Formula & Space group & Case & Functional & Result \\
\hline
α-trisilicon tetranitride & - & silicon self-interstitial (Si_i), defect formation energy minimized over growth conditions & r²SCAN with HSE06 band edges & formation energy with Fermi level at valence band top (charge +3) -0.69 eV; formation energy with Fermi level at valence band top (charge +1) 2.60 eV; formation energy with Fermi level at valence band top (charge 0) 6.25 eV; formation energy with Fermi level at valence band top (charge -1) 10.41 eV \\
tetragonal zircon BiVO4 & I41/amd & Pb on Bi's site, in the growth that favours it most & r²SCAN with HSE06 band edges & formation energy with Fermi level at valence band top (charge +1) 0.46 eV; formation energy with Fermi level at valence band top (charge 0) 1.56 eV; formation energy with Fermi level at valence band top (charge -1) 2.46 eV \\